DFT results

Q: What does r²SCAN give for orthorhombic TaW₂MoB₄ in Pmm2, orthorhombic?
A: The formation energy relative to the convex hull is 13 meV/atom, the atomization energy per atom is 7.32 eV atom⁻¹, the electronic DOS g(EF) is 0.33 per eV per atom, the Sommerfeld parameter γ from the bare DOS at EF is 6.16 mJ/(mol K²), the mass density is 13.55 g/cm^3 and the formation energy E_f calculated with spin–orbit coupling (SOC) is -0.527 eV atom⁻¹.

Task: estimate the r²SCAN result for Mg2Cu6Sb5 in I4/mmm.
Answer: formation energy relative to the convex hull 250 meV/atom, atomization energy per atom 2.94 eV atom⁻¹, electronic DOS g(EF) 0.42 per eV per atom, Sommerfeld parameter γ from the bare DOS at EF 12.7 mJ/(mol K²), mass density 6.19 g/cm^3 and formation energy E_f calculated with spin–orbit coupling (SOC) 0.096 eV atom⁻¹